Computed values

formula  symmetry  system  method  remark  result  experiment
monoclinic Ga$_{16}$PtSe$_{16}$Sr$_{7}$Te$_{16}$  P2  -  HSEsol  -  density ρ 5.35 g/cm^3; formation energy ΔE$_{cp}$ relative to the most competing phases 50 meV atom⁻¹  -
Si$_{0.75}$P$_{0.11}$Mg$_{0.08}$K$_{0.06}$O$_{x}$ glass  -  -  r²SCAN+rVV10  a learned potential made the glass  density ρ 2.29 g/cm^3  -
monoclinic MnPd$_{3}$Sn  C2/c  -  r²SCAN  -  density ρ 10.2 g/cm^3  -
hexagonal GeNiPr  P6$_{3}$/mmc  without spin polarization  r²SCAN  -  density ρ 7.31 g/cm^3; N(E$_{F}$) 0.958 per eV per atom  -
monoclinic O$_{7}$V$_{2}$Zn$_{2}$  P2$_{1}$/c  -  r²SCAN  -  density ρ 4.45 g/cm^3; formation energy ΔE$_{cp}$ relative to the most competing phases 14 meV atom⁻¹; cohesive energy per atom 5.16 eV per atom  -
tetragonal Cu$_{7}$In$_{8}$NaTe$_{16}$  I$\bar{4}$  -  HSEsol  -  density ρ 5.89 g/cm^3; formation energy ΔE$_{cp}$ relative to the most competing phases 17 meV atom⁻¹  -
monoclinic Ba$_{2}$Mg$_{4}$PdPt  Pm  -  GGA-PBEsol  -  density ρ 5.396 g/cm^3; mean nearest-neighbor separation 2.864 Å; a-axis length 8.765 Å; unit-cell parameter b 8.170 Å; cell length c 8.766 Å; conventional unit-cell parameter β 97.94 deg  -
cubic Ba$_{2}$BiCdO$_{6}$  Fm$\bar{3}$m  -  r²SCAN  -  density ρ 7.45 g/cm^3; formation energy ΔE$_{cp}$ relative to the most competing phases 66 meV atom⁻¹; cohesive energy per atom 4.28 eV per atom; N(E$_{F}$) 0.35 per eV per atom  -
trigonal AuSe$_{3}$W  P$\bar{3}$m1  -  r²SCAN+rVV10  -  density ρ 9.75 g/cm^3; formation energy ΔE$_{cp}$ relative to the most competing phases 154 meV atom⁻¹; cohesive energy per atom 4.31 eV per atom; N(E$_{F}$) 0.30 per eV per atom  -
orthorhombic Ga$_{2}$Pb$_{2}$S$_{5}$  Pna2$_{1}$  -  r²SCAN  -  density ρ 5.32 g/cm^3; formation energy ΔE$_{cp}$ relative to the most competing phases 7 meV atom⁻¹; cohesive energy per atom 3.68 eV per atom  Ga2Pb2S5 (orthorhombic, Pbca): density 5.85 g/cm³ (calculated from lattice parameters, X-ray diffraction)
antimony-tellurium glass (50 at.% Sb and 50 at.% Te)  -  -  r²SCAN+rVV10  a learned potential made the glass  density ρ 5.914 g/cm^3; Young's modulus E 20.7 GPa; average CN 2.69; average bond length d$_{avg}$ 2.900 Å; per-atom formation energy 0.0294 eV per atom  -
In$_{0.4}$Zn$_{0.29}$Ga$_{0.16}$Mg$_{0.15}$O$_{x}$ glass  -  -  r²SCAN+rVV10  a learned potential made the glass  density ρ 5.832 g/cm^3; Young's modulus E 101.280 GPa; average cation coordination number 4.818; average bond length d$_{avg}$ 2.054 Å; per-atom formation energy -1.896 eV per atom  -
NaCdCl3  Pm-3m  -  GGA-PBEsol  -  density ρ 2.966 g/cm^3; mean nearest-neighbor separation 2.780 Å; a-axis length 5.134 Å; average distance from the Na site to its 12 nearest neighbors 3.631 Å  -
rhombohedral CuGe$_{6}$Te$_{7}$  R$\bar{3}$  -  r²SCAN+rVV10  -  density ρ 5.81 g/cm^3  -
orthorhombic C$_{6}$Li  Cmmm  -  r²SCAN  -  density ρ 2.27 g/cm^3; formation energy ΔE$_{cp}$ relative to the most competing phases 49 meV atom⁻¹; cohesive energy per atom 6.73 eV per atom; N(E$_{F}$) 0.14 per eV per atom  -
Zr-Hf-O glass (cation ratio Zr:Hf = 90:10)  -  -  r²SCAN+rVV10  a learned potential made the glass  density ρ 5.98 g/cm^3  -